Simulation summary

Formula; Symmetry; Functional; Result
Ti8CuBi2; C2/m, no. 12; r2SCAN meta-GGA; "nearest neighbours (Ti–Cu) 2.62 Å; nearest neighbours (Ti–Ti) 2.63 Å; nearest neighbours (Ti–Bi) 2.87 Å"
SrAuCrTe3; P2_1/m, no. 11; r2SCAN+rVV10; "nearest neighbours (Cr–Te) 2.75 Å; nearest neighbours (Au–Te) 2.77 Å; nearest neighbours (Sr–Au) 3.35 Å"
Ti4CoZn; P4/mmm, no. 123; r2SCAN meta-GGA; "nearest neighbours (Ti–Co) 2.59 Å; nearest neighbours (Ti–Zn) 2.76 Å"
Sc5Mg2Ni2Rh; P4/mbm, no. 127; r2SCAN meta-GGA; "nearest neighbours (Sc–Ni) 2.56 Å; nearest neighbours (Sc–Rh) 2.80 Å; nearest neighbours (Mg–Ni) 2.97 Å"
AlMoO3; P21/m; r2SCAN+U; "nearest neighbours (Al–O) 1.74 Å; nearest neighbours (Mo–O) 2.11 Å"
Rb2CeUN4; P2/m, no. 10; r2SCAN meta-GGA; "nearest neighbours (U–N) 2.11 Å; nearest neighbours (Ce–N) 2.36 Å; nearest neighbours (Rb–N) 3.01 Å"
C12H6N2O4Pb; Pmn2_1, no. 31; r2SCAN+rVV10; "nearest neighbours (C–H) 1.08 Å; nearest neighbours (C–O) 1.24 Å; nearest neighbours (C–N) 1.33 Å; nearest neighbours (C–C) 1.38 Å; nearest neighbours (Pb–O) 2.51 Å"
HfTiAs2; P-6m2; r2SCAN meta-GGA; "nearest neighbours (Ti–As) 2.54 Å; nearest neighbours (Hf–As) 2.64 Å"